First-principles data

rhombohedral BiAlO<sub>3</sub> (space group R3c) by DD-RSH-CAM with spin-orbit coupling -> calculated bandgap difference (lowest direct − fundamental, DD-RSH-CAM) 0.00 eV